Calculated properties

At the PET-OMAD-S (machine-learned potential) level, KNaC2 (Pnma) shows a volume of the unit cell of 302.0 Å³, a number of formula units Z of 4 and a volume per atom of 18.87 Å³.